Q: What does r²SCAN+rVV10 give for orthorhombic Si$_2$Te [Cmcm, No. 63]?
A: The volume of the conventional unit cell (Z = 4) is 310.8 Å³.

Q: What does OFR2 give for tetragonal Pt$_3$IrSi$_2$ [P$\bar{4}$m2, No. 115]?
A: The volume of the conventional unit cell (Z = 1) is 90.38 Å³.

Q: What does DFT-r2SCAN give for tetragonal TiNbCu$_3$Al$_3$ [P4mm, No. 99]?
A: The volume of the conventional unit cell is 116.1 Å³, the number of atoms in the cell is 8 and the volume per atom is 14.51 Å³.

Q: What does DFT-r2SCAN give for orthorhombic SrCuTe$_2$ [Cmcm, No. 63]?
A: The volume of the conventional unit cell (Z = 4) is 519.3 Å³.

Q: What does DFT-r2SCAN give for orthorhombic La$_2$AlTe [Cmcm, No. 63]?
A: The volume of the conventional unit cell is 519.5 Å³ and the number of formula units Z is 4.

Task: estimate the DFT-r2SCAN result for YZr2Al [P4/mmm].
Answer: volume of the conventional unit cell 90.60 Å³, number of atoms in the cell 4 and volume per atom 22.65 Å³

Q: What does PET-MAD-S 1.6 (machine-learned potential) give for B4NPSb2 [R3m]?
A: The volume of the conventional unit cell (hexagonal axes, Z = 3) is 328.0 Å³.

Q: What does DFT-r2SCAN give for monoclinic Fe$_2$Pt$_3$Ni$_7$ [C2/m, No. 12]?
A: The volume of the conventional unit cell is 291.1 Å³, the number of atoms in the cell is 24 and the volume per atom is 12.13 Å³.

Q: What does HSEsol give for hexagonal Rb$_2$Pt$_3$Se$_4$ [P6/mmm, No. 191]?
A: The volume of the conventional unit cell is 475.2 Å³, the number of atoms in the cell is 9 and the volume per atom is 52.80 Å³.

Q: What does r²SCAN+SOC give for B1 indium mononitride?
A: The volume of the conventional unit cell is 101.3 Å³ and the number of atoms in the cell is 8.

Task: estimate the DFT-r2SCAN result for rhombohedral Ir$_3$InGaS$_2$ [R$\bar{3}$m, No. 166].
Answer: volume of the conventional unit cell (hexagonal axes, 21 atoms) 362.2 Å³

Q: What does DFT-r2SCAN give for monoclinic Ru$_7$Al$_3$ [C2/m, No. 12]?
A: The volume of the conventional unit cell is 272.4 Å³ and the number of formula units Z is 2.

Task: estimate the HISS result for Zr3Pt4P4 [I-42m].
Answer: volume of the conventional unit cell (Z = 2) 419.3 Å³

Q: What does DFT-r2SCAN give for orthorhombic Sr$_2$YAgSe$_4$ [Cmmm, No. 65]?
A: The volume of the conventional unit cell (Z = 2) is 445.4 Å³.

Q: What does SevenNet-0 (machine-learned potential) give for orthorhombic Si$_2$CGe [Fmm2, No. 42]?
A: The volume of the conventional unit cell (16 atoms) is 265.0 Å³.

Q: What does DFT-PBEsol give for Ge4SeTe3 [C2/m]?
A: The volume of the conventional unit cell is 392.0 Å³ and the number of formula units Z is 2.

Q: What does DFT-PBEsol give for Al5PNAsSb2 [Cm]?
A: The volume of the conventional unit cell (20 atoms) is 424.5 Å³.

Task: estimate the PET-OMat-S+D3(BJ) (machine-learned potential) result for rhombohedral BiSbSe$_2$S [R3m, No. 160].
Answer: volume of the conventional unit cell (hexagonal axes) 397.2 Å³ and number of atoms in the cell 15

Task: estimate the PBE+U result for orthorhombic Lu$_3$NiO$_6$ [Cmc2$_1$, No. 36].
Answer: volume of the conventional unit cell (40 atoms) 499.2 Å³

Task: estimate the WC result for cubic H$_8$N$_2$ClF [F$\bar{4}$3m, No. 216].
Answer: volume of the conventional unit cell (Z = 4) 353.4 Å³

Q: What does MACE-MPA-0+D3(BJ) (machine-learned potential) give for monoclinic CsSbO$_2$ [C2/c, No. 15] (remark: doubtful: it relaxed to a cell whose proportions differ from the given one's by over 8%)?
A: The volume of the conventional unit cell is 373.7 Å³ and the number of atoms in the cell is 16.

Task: estimate the r²SCAN+rVV10 result for cubic K$_4$CdBr$_6$ [Im$\bar{3}$m, No. 229].
Answer: volume of the conventional unit cell 790.9 Å³ and number of atoms in the cell 22

Task: estimate the PET-OMat-S+D3(BJ) (machine-learned potential) result for orthorhombic Cd$_3$Se$_2$S [Cmc2$_1$, No. 36].
Answer: volume of the conventional unit cell (24 atoms) 659.9 Å³

Q: What does DFT-PBEsol give for rhombohedral NaNGeO [R3m, No. 160]?
A: The volume of the conventional unit cell (hexagonal axes, Z = 3) is 210.3 Å³ and the volume per atom is 17.52 Å³.